Q: What does r²SCAN give for Cs2CaCd2Te4 in #12?
A: The average electron effective mass is 0.42 m₀.

Task: estimate the r2SCAN+rVV10 result for Rb8Sb2S in Immm.
Answer: average Bader charge of Rb 0.70 e, average Bader charge of Sb -2.00 e and average Bader charge of S -1.57 e

Task: estimate the a dielectric-dependent hybrid + SOC result for Sr0.5Pb0.5ZrO3/lead hafnate on a (001) Ba0.5Ca0.5SnO3 substrate.
Answer: valence band lineup (Sr0.5Pb0.5ZrO3 measured from PbHfO3) 0.066 eV, computed band gap Eg of Sr0.5Pb0.5ZrO3 4.145 eV and computed band gap Eg of PbHfO3 3.445 eV

Q: What does r²SCAN give for CaPd3Ga5 in #63?
A: The volume-normalized absorption cross section of a small nanosphere in water (400–700 nm) is 21 μm²/μm³ and the volume-normalized absorption cross section of a small nanosphere in water (700–1350 nm) is 4.1 μm²/μm³.